Task: estimate the r²SCAN+rVV10 result for Rb3Dy2TmS6 in C2/m.
Answer: mean atomic volume 26.6 Å³ per atom

Q: What does HSE06 give for CsRb2Na3Bi2 in R-3m (remark: without LO-TO splitting)?
A: The highest Γ-point phonon frequency is 234 cm-1.

Q: What does r2SCAN give for Hf3Zr2Si4 in P21/c?
A: The principal EFG component Vzz at the Zr site is -3.38 ×10²¹ V/m², the Zr quadrupolar asymmetry parameter ηQ is 0.69, the Zr quadrupolar coupling constant CQ (absolute value) is 14.4 MHz and the highest NQR transition frequency for Zr is 4.01 MHz.

Task: estimate the r²SCAN+rVV10 result for amorphous (In2O3)0.402(Ga2O3)0.346(Al2O3)0.121(ZnO)0.131 (remark: a learned potential made the glass).
Answer: average Z*(Al) 2.81 e, average Z*(Ga) 2.94 e, average Z*(In) 3.23 e, average Z*(O) -2.04 e and average Z*(Zn) 2.10 e

Q: What does r2SCAN give for AuCuLa2 in Pmn21?
A: The principal EFG component Vzz at the Cu site is -4.28 ×10²¹ V/m², the Cu quadrupolar asymmetry parameter ηQ is 0.39, the Cu quadrupolar coupling constant CQ (absolute value) is 22.8 MHz and the highest NQR transition frequency for Cu is 11.7 MHz.

Task: estimate the r2SCAN result for Rh9MnTi2 in P4/mmm.
Answer: mean atomic volume 13.9 Å³ per atom

Q: What does r2SCAN give for NbZr5C6 in C2/m?
A: The interband ε2 at 3 eV is 13 and the interband ε2 at 5 eV is 10.

Task: estimate the HSE06 result for Ce3K2S6 in C2/m.
Answer: maximum absolute local magnetic moment on Ce (atomic-sphere integration) 0.98 μ_B

Task: estimate the optB86b-vdW result for ordered Zr0.5Hf0.5GeSb in P4mm.
Answer: formation enthalpy -0.58 eV per atom

Task: estimate the r2SCAN result for Si substituting for C (site 2 of 2) in HfNb2Ti3C6 in C2/m (1 in 18).
Answer: DOS within ~0.4 eV of EF 0.276 states/eV per atom

Q: What does r²SCAN+rVV10 give for beta-HfNBr in R-3m?
A: The elastic stiffness C11 is 188 GPa, the elastic stiffness C12 is 81.8 GPa, the elastic stiffness C13 is 15.5 GPa, the elastic stiffness C33 is 51.2 GPa, the elastic stiffness C44 is 10.3 GPa and the elastic stiffness C14 is 3.1 GPa.

Q: What does r2SCAN give for GaSr2Si in P21/m?
A: The real dielectric function ε1(633 nm) is 7.9 and the ε2 at 633 nm is 16.

Task: estimate the PBEsol result for In5Sb3As2 in C2.
Answer: lowest zone-center optical phonon frequency (negative if imaginary) 48.40 cm-1

Q: What does r²SCAN+rVV10 give for CmTlPo2 in R-3m?
A: The E_above_hull is 0.0 meV per atom, the cohesive energy of the solid is 3.75 eV per atom, the mass per unit volume is 9.69 g/cm^3, the net magnetic moment is 0.00 μB per formula unit and the ΔEf with SOC is -0.783 eV per atom.

Q: What does r²SCAN+rVV10 give for R-3m Pt3Te4(0001) on Pnma SrCO3(001) (remark: this method failed a lab check: work of separation)?
A: The work of separation W_sep is 0.29 J m⁻².

Q: What does r2SCAN give for InAu2Ba3 in P4/mmm (remark: metallic, and in good metals electrons carry most of the heat)?
A: The Pugh's ratio B/G is 2.11, the longitudinal sound velocity is 2.61 km/s, the sound velocity vT (shear mode) is 1.41 km/s, the mean sound velocity vm is 1.57 km/s, the Debye temperature is 145 K and the lower limit of lattice thermal conductivity is 0.29 W m⁻¹ K⁻¹.

Task: estimate the OFR2 result for Ca2N2Se in C2/c.
Answer: DOS within ~0.4 eV of EF 0.563 states/eV per atom

Task: estimate the MACE-MPA-0 (machine-learned potential) result for Sc4GeO8 in C2/m (remark: without LO-TO splitting).
Answer: highest Γ-point phonon frequency 666 cm-1

Q: What does HSE06 + SOC give for holes in Ba3SiO5 in P-43m?
A: The peak τ-scaled power factor σS²/τ at 300 K is 69 ×10¹⁰ W/(m K² s), the peak τ-scaled power factor σS²/τ at 600 K is 110 ×10¹⁰ W/(m K² s) and the peak τ-scaled power factor σS²/τ at 900 K is 130 ×10¹⁰ W/(m K² s).

Q: What does r²SCAN+rVV10 give for a film of TiAl(101) on Hf-ended SrHfO3(010)?
A: The vertical distance across the interface is 1.92 Å.

Task: estimate the r2SCAN result for CdZrMg in P4/nmm.
Answer: ρλ product along [001] 29.67 10⁻¹⁶ Ω m²

Task: estimate the r2SCAN result for HgCeSbO in P4/nmm.
Answer: net magnetic moment μ 0.25 Bohr magnetons per atom

Q: What does r2SCAN give for Ce3ONSe2 in C2/m?
A: The density of states effective mass for electrons is 1.9 mₑ, the Nc at 300 K is 6.7e+19 cm⁻³, the energy distance to the next-lowest conduction band with the same spin orientation is 0.18 eV, the exchange splitting between the conduction band minima of the two spin channels is 0.10 eV, the mh is 37 mₑ and the valence-band density-of-states effective mass is 15 mₑ.

Task: estimate the r2SCAN result for NiRh3B3 in R-3.
Answer: Drude plasma energy ħΩ_p 3.13 eV, Fermi velocity vF (rms) 3.47 ×10⁵ m/s, figure of merit ρ0λ 18.8 ×10⁻¹⁶ Ω m², minimum plasma energy ħω_p 3.04 eV, maximum plasma frequency 3.30 eV and ρλ along the most favorable axis 16.4 ×10⁻¹⁶ Ω m²

Q: What does r2SCAN give for LaY5Se6 in C2/m?
A: The elastic stiffness C11 is 127 GPa, the elastic stiffness C12 is 48.0 GPa, the elastic stiffness C13 is 71.0 GPa, the elastic stiffness C22 is 128 GPa, the elastic stiffness C23 is 71.0 GPa and the elastic stiffness C33 is 103 GPa.

Q: What does HSE06 give for MnO2 in I4/m?
A: The formation enthalpy is -1.63 eV per atom.
As measured, MnO2 (pyrolusite, P42/mnm) has a formation enthalpy of -520.9 kJ/mol (298 K).

Q: What does r²SCAN+rVV10 give for SiTeS in I212121?
A: The mean atomic volume is 27.8 Å³ per atom.

Task: estimate the r²SCAN+rVV10 result for C6H3Br3N2 in Pca21.
Answer: mh* along b 10 mₑ, effective hole mass parallel to a 16 mₑ and effective mass of holes in the c direction 35 mₑ

Task: estimate the r2SCAN result for Pa2FeS6 in P21/c.
Answer: hole effective mass at 5° from the c* axis 0.71 mₑ, effective hole mass along a direction 5° from the a axis 2.0 mₑ and mh* along b 3.6 mₑ

Task: estimate the r2SCAN result for ZrTlFr2OF5 in I4mm.
Answer: formation enthalpy -3.12 eV per atom

Q: What does HSE06 + SOC give for electrons in CaBi4S7 in Cm?
A: The thermoelectric power at 900 K and a carrier density of 1e+18 cm⁻³ is -509 μV K⁻¹, the thermoelectric power at 900 K and a carrier density of 1e+19 cm⁻³ is -323 μV K⁻¹ and the thermoelectric power at 900 K and a carrier density of 1e+20 cm⁻³ is -139 μV K⁻¹.

Task: estimate the HSE06 result for ErCo(CN)6·4H2O in Cmcm (remark: 4f levels left out).
Answer: calculated direct band gap 6.82 eV